Computed values

Gd3MgAlS7 (P63, no. 173), at 300 K | r²SCAN | median free path (heat carriers): 45 nm | median speed (heat carriers): 2.4 km/s | median lifetime (heat carriers): 18 ps
molybdenum(III) iodide (MoI3) (P63/mcm, no. 193), at 300 K | r2SCAN+U+rVV10 | median free path (heat carriers): 25 nm | median speed (heat carriers): 1.9 km/s | median lifetime (heat carriers): 13 ps
SnGeO4 (Cmmm, no. 65), at 300 K | r²SCAN | median free path (heat carriers): 69 nm | median speed (heat carriers): 4.3 km/s | median lifetime (heat carriers): 14 ps
Ba2CaCuGa2F14 (C2/c, no. 15), at 300 K | r²SCAN | median free path (heat carriers): 14 nm | median speed (heat carriers): 2.1 km/s | median lifetime (heat carriers): 6.1 ps
CaZnGeO4 (Cmcm, no. 63), at 300 K | r²SCAN | median free path (heat carriers): 37 nm | median speed (heat carriers): 3.3 km/s | median lifetime (heat carriers): 9.8 ps
MgCoGaO4 (P4122, no. 91), at 300 K | r2SCAN+U | median free path (heat carriers): 210 nm | median speed (heat carriers): 4.4 km/s | median lifetime (heat carriers): 45 ps
double perovskite barium magnesium tungstate, at 300 K | r²SCAN | median free path (heat carriers): 38 nm | median speed (heat carriers): 3.0 km/s | median lifetime (heat carriers): 14 ps
triclinic bismuth nickel oxide, at 600 K | r2SCAN+U | median free path (heat carriers): 18 nm | median speed (heat carriers): 2.5 km/s | median lifetime (heat carriers): 5.7 ps
CaNbF7 (P21/m, no. 11), at 300 K | r²SCAN | median free path (heat carriers): 1.8 nm | median speed (heat carriers): 2.3 km/s | median lifetime (heat carriers): 0.89 ps
YScO2(O2) (Cm), at 300 K | r²SCAN | median free path (heat carriers): 35 nm | median speed (heat carriers): 3.9 km/s | median lifetime (heat carriers): 7.9 ps
MgNi2TeO6 (P21/c), at 300 K | r2SCAN+U | median free path (heat carriers): 20 nm | median speed (heat carriers): 3.7 km/s | median lifetime (heat carriers): 4.1 ps
NbIrSn (F-43m, no. 216), at 300 K | r²SCAN | median free path (heat carriers): 78 nm | median speed (heat carriers): 2.5 km/s | median lifetime (heat carriers): 26 ps
Zr2Pd2GaBi (I-42d), at 300 K | r²SCAN | median free path (heat carriers): 89 nm | median speed (heat carriers): 2.3 km/s | median lifetime (heat carriers): 28 ps
lanthanum orthovanadate (LaVO4) (I41/a, no. 88), at 600 K | r²SCAN | median free path (heat carriers): 9.7 nm | median speed (heat carriers): 2.8 km/s | median lifetime (heat carriers): 2.7 ps
Ti2Pd2GaBi (I-42d, no. 122), at 300 K | r²SCAN | median free path (heat carriers): 120 nm | median speed (heat carriers): 2.3 km/s | median lifetime (heat carriers): 50 ps
CsErSiS4 (P212121, no. 19), at 300 K | r2SCAN+rVV10 | median free path (heat carriers): 12 nm | median speed (heat carriers): 1.6 km/s | median lifetime (heat carriers): 8.5 ps